Simulation summary

- CsSrCuI4 (No. 11): r2SCAN+rVV10 electric field gradient Vzz at Cs -3.95 ×10²¹ V/m², EFG asymmetry (Cs) 0.27, absolute value of eQV_zz/h at the cesium nucleus 0.327 MHz, highest-frequency Cs NQR line 0.070 MHz, electric field gradient Vzz at Sr -3.94 ×10²¹ V/m², EFG asymmetry (Sr) 0.75
- La3Mg3IrPt2 (No. 189): DFT (r2SCAN) electric field gradient Vzz at La -3.29 ×10²¹ V/m², EFG asymmetry (La) 0.40, absolute value of eQV_zz/h at the lanthanum nucleus 16.4 MHz, highest-frequency La NQR line 3.45 MHz, electric field gradient Vzz at Mg 0.99 ×10²¹ V/m², EFG asymmetry (Mg) 0.30
- LuRuH4 (No. 40): DFT (r2SCAN) electric field gradient Vzz at Lu 6.12 ×10²¹ V/m², EFG asymmetry (Lu) 1, absolute value of eQV_zz/h at the lutetium nucleus 517 MHz, highest-frequency Lu NQR line 98.9 MHz, electric field gradient Vzz at Ru 2.51 ×10²¹ V/m², EFG asymmetry (Ru) 0.03
- Ta2NiRu (I4/mmm): DFT (r2SCAN) electric field gradient Vzz at Ta 1.94 ×10²¹ V/m², EFG asymmetry (Ta) 0.00, absolute value of eQV_zz/h at the tantalum nucleus 149 MHz, highest-frequency Ta NQR line 31.9 MHz, electric field gradient Vzz at Ni -0.71 ×10²¹ V/m², EFG asymmetry (Ni) 0.00
- Re3Pd (P63/mmc): DFT (r2SCAN) electric field gradient Vzz at Re 11.1 ×10²¹ V/m², EFG asymmetry (Re) 0.84, absolute value of eQV_zz/h at the rhenium nucleus 521 MHz, highest-frequency Re NQR line 141 MHz, electric field gradient Vzz at Pd -1.46 ×10²¹ V/m², EFG asymmetry (Pd) 0.00
- C16H18Br2N2NiO2S4 (P-1): r2SCAN+rVV10 electric field gradient Vzz at Br 77.0 ×10²¹ V/m², EFG asymmetry (Br) 0.08, absolute value of eQV_zz/h at the bromine nucleus 575 MHz, highest-frequency Br NQR line 288 MHz
- LaYSi (No. 129): DFT (r2SCAN) electric field gradient Vzz at La 0.62 ×10²¹ V/m², EFG asymmetry (La) 0.00, absolute value of eQV_zz/h at the lanthanum nucleus 3.08 MHz, highest-frequency La NQR line 0.660 MHz, electric field gradient Vzz at Y -4.64 ×10²¹ V/m², EFG asymmetry (Y) 0.00
- Y4ZnGe3 (No. 25): DFT (r2SCAN) electric field gradient Vzz at Zn 1.81 ×10²¹ V/m², EFG asymmetry (Zn) 0.91, absolute value of eQV_zz/h at the zinc nucleus 5.33 MHz, highest-frequency Zn NQR line 1.43 MHz
- orthorhombic lithium manganese(III) oxide: r2SCAN+U electric field gradient Vzz at Li 0.061 ×10²¹ V/m², EFG asymmetry (Li) 0.62, absolute value of eQV_zz/h at the lithium nucleus 0.059 MHz, highest-frequency Li NQR line 0.031 MHz, electric field gradient Vzz at Mn -1.15 ×10²¹ V/m², EFG asymmetry (Mn) 0.54
- yttrium orthoaluminate (No. 74): DFT (r2SCAN) electric field gradient Vzz at Y -7.83 ×10²¹ V/m², EFG asymmetry (Y) 0.56, electric field gradient Vzz at Al -0.39 ×10²¹ V/m², EFG asymmetry (Al) 0.87, absolute value of eQV_zz/h at the aluminum nucleus 1.37 MHz, highest-frequency Al NQR line 0.371 MHz
- La4ON3 (No. 65): DFT (r2SCAN) electric field gradient Vzz at O -0.51 ×10²¹ V/m², EFG asymmetry (O) 0.57, absolute value of eQV_zz/h at the oxygen nucleus 0.314 MHz, highest-frequency O NQR line 0.089 MHz
- Ag7CrF12 (No. 148): r2SCAN+U electric field gradient Vzz at Cr -0.46 ×10²¹ V/m², EFG asymmetry (Cr) 0.00, absolute value of eQV_zz/h at the chromium nucleus 1.66 MHz, highest-frequency Cr NQR line 0.832 MHz
- ZrTiCS (P-3m1): DFT (r2SCAN) electric field gradient Vzz at Zr 0.29 ×10²¹ V/m², EFG asymmetry (Zr) 0.00, absolute value of eQV_zz/h at the zirconium nucleus 1.23 MHz, highest-frequency Zr NQR line 0.368 MHz, electric field gradient Vzz at Ti 0.66 ×10²¹ V/m², EFG asymmetry (Ti) 0.00
- RbC4O3SF9 (No. 14): r2SCAN+rVV10 electric field gradient Vzz at Rb 5.21 ×10²¹ V/m², EFG asymmetry (Rb) 0.29, absolute value of eQV_zz/h at the rubidium nucleus 16.8 MHz, highest-frequency Rb NQR line 8.51 MHz, electric field gradient Vzz at S 2.11 ×10²¹ V/m², EFG asymmetry (S) 0.07
- Cs4PbGe3Cl12 (No. 229): r2SCAN+rVV10 electric field gradient Vzz at Cs 1.68 ×10²¹ V/m², EFG asymmetry (Cs) 0.00, absolute value of eQV_zz/h at the cesium nucleus 0.139 MHz, highest-frequency Cs NQR line 0.030 MHz, electric field gradient Vzz at Pb 0.00 ×10²¹ V/m², electric field gradient Vzz at Ge -2.07 ×10²¹ V/m²
- Sr2Cu2ThSe5 (No. 12): r2SCAN+rVV10 electric field gradient Vzz at Sr 4.20 ×10²¹ V/m², EFG asymmetry (Sr) 0.29, absolute value of eQV_zz/h at the strontium nucleus 31.0 MHz, highest-frequency Sr NQR line 5.13 MHz, electric field gradient Vzz at Cu 1.09 ×10²¹ V/m², EFG asymmetry (Cu) 0.00
- Rh2PdSn4 (C2/m): DFT (r2SCAN) electric field gradient Vzz at Rh 4.77 ×10²¹ V/m², EFG asymmetry (Rh) 0.51, electric field gradient Vzz at Pd -7.13 ×10²¹ V/m², EFG asymmetry (Pd) 0.59, absolute value of eQV_zz/h at the palladium nucleus 114 MHz, highest-frequency Pd NQR line 32.2 MHz
- RbNa2NpO5 (No. 71): DFT (r2SCAN) electric field gradient Vzz at Rb 6.87 ×10²¹ V/m², EFG asymmetry (Rb) 0.26, absolute value of eQV_zz/h at the rubidium nucleus 22.2 MHz, highest-frequency Rb NQR line 11.2 MHz, electric field gradient Vzz at Na 1.34 ×10²¹ V/m², EFG asymmetry (Na) 0.59
- AuSnTe (No. 29): r2SCAN+rVV10 electric field gradient Vzz at Sn 8.14 ×10²¹ V/m², EFG asymmetry (Sn) 0.08, electric field gradient Vzz at Te -9.66 ×10²¹ V/m², EFG asymmetry (Te) 0.34
- Ga3AsTeSe2 (No. 8): r2SCAN+rVV10 electric field gradient Vzz at As 3.36 ×10²¹ V/m², EFG asymmetry (As) 0.25, absolute value of eQV_zz/h at the arsenic nucleus 25.3 MHz, highest-frequency As NQR line 12.8 MHz, electric field gradient Vzz at Te -20.4 ×10²¹ V/m², EFG asymmetry (Te) 0.54
- BaSrMnTe3 (No. 62): r2SCAN+rVV10 electric field gradient Vzz at Ba -3.61 ×10²¹ V/m², EFG asymmetry (Ba) 0.05, absolute value of eQV_zz/h at the barium nucleus 20.6 MHz, highest-frequency Ba NQR line 10.3 MHz, electric field gradient Vzz at Sr 2.27 ×10²¹ V/m², EFG asymmetry (Sr) 0.78
- Ta2MnFe5B2 (No. 127): DFT (r2SCAN) electric field gradient Vzz at Ta 11.5 ×10²¹ V/m², EFG asymmetry (Ta) 0.13, absolute value of eQV_zz/h at the tantalum nucleus 879 MHz, highest-frequency Ta NQR line 188 MHz, electric field gradient Vzz at B -0.31 ×10²¹ V/m², EFG asymmetry (B) 0.21
- Hf2Pd (Fd-3m): DFT (r2SCAN) electric field gradient Vzz at Pd 10.2 ×10²¹ V/m², EFG asymmetry (Pd) 0.00, absolute value of eQV_zz/h at the palladium nucleus 163 MHz, highest-frequency Pd NQR line 48.9 MHz
- HfZrCuZn (No. 99): DFT (r2SCAN) electric field gradient Vzz at Hf 4.55 ×10²¹ V/m², EFG asymmetry (Hf) 0.14, absolute value of eQV_zz/h at the hafnium nucleus 371 MHz, highest-frequency Hf NQR line 79.3 MHz, electric field gradient Vzz at Zr -1.51 ×10²¹ V/m², EFG asymmetry (Zr) 0.39
- NbOICl2 (C2): r2SCAN+rVV10 electric field gradient Vzz at Nb -21.8 ×10²¹ V/m², EFG asymmetry (Nb) 0.21, absolute value of eQV_zz/h at the niobium nucleus 169 MHz, highest-frequency Nb NQR line 28.0 MHz, electric field gradient Vzz at O -1.69 ×10²¹ V/m², EFG asymmetry (O) 0.59
- LiCO2Br (No. 59): r2SCAN+rVV10 electric field gradient Vzz at O 7.41 ×10²¹ V/m², EFG asymmetry (O) 0.01, absolute value of eQV_zz/h at the oxygen nucleus 4.59 MHz, highest-frequency O NQR line 1.38 MHz, electric field gradient Vzz at Br -4.45 ×10²¹ V/m², EFG asymmetry (Br) 0.53
- Ba2SmSbO6 (No. 225): DFT (r2SCAN) electric field gradient Vzz at Ba 0.00 ×10²¹ V/m², electric field gradient Vzz at Sm 0.00 ×10²¹ V/m², electric field gradient Vzz at Sb 0.00 ×10²¹ V/m², electric field gradient Vzz at O 5.98 ×10²¹ V/m², EFG asymmetry (O) 0.00, absolute value of eQV_zz/h at the oxygen nucleus 3.70 MHz
- NaTl2Br3 (No. 71): r2SCAN+rVV10 electric field gradient Vzz at Na 0.64 ×10²¹ V/m², EFG asymmetry (Na) 0.37, absolute value of eQV_zz/h at the sodium nucleus 1.61 MHz, highest-frequency Na NQR line 0.825 MHz, electric field gradient Vzz at Tl 4.75 ×10²¹ V/m², EFG asymmetry (Tl) 0.41
- GeNb4Te4 (Pbam): r2SCAN+rVV10 electric field gradient Vzz at Ge 9.66 ×10²¹ V/m², EFG asymmetry (Ge) 0.07, absolute value of eQV_zz/h at the germanium nucleus 45.8 MHz, highest-frequency Ge NQR line 7.63 MHz
- Sr2Ru2Ge2C (C2/m): DFT (r2SCAN) electric field gradient Vzz at Sr -1.37 ×10²¹ V/m², EFG asymmetry (Sr) 0.76, absolute value of eQV_zz/h at the strontium nucleus 10.1 MHz, highest-frequency Sr NQR line 1.61 MHz, electric field gradient Vzz at Ru 2.24 ×10²¹ V/m², EFG asymmetry (Ru) 0.86
- FeV(PO4)2F2 (No. 2): r2SCAN+U electric field gradient Vzz at P -3.75 ×10²¹ V/m², EFG asymmetry (P) 0.66, electric field gradient Vzz at F 11.4 ×10²¹ V/m², EFG asymmetry (F) 0.26
- AgAlSiSe4 (No. 82): r2SCAN+rVV10 electric field gradient Vzz at Ag 3.70 ×10²¹ V/m², EFG asymmetry (Ag) 0.00, electric field gradient Vzz at Al -0.121 ×10²¹ V/m², EFG asymmetry (Al) 0.00, absolute value of eQV_zz/h at the aluminum nucleus 0.429 MHz, highest-frequency Al NQR line 0.129 MHz